First-principles data

monoclinic Co2Ni2AgAl5 (P2/m), under 6 GPa
functional: r²SCAN
maximum distance from Al to its first-shell neighbors: 3.081 angstrom
relative change in volume ΔV/V0: -3.307 %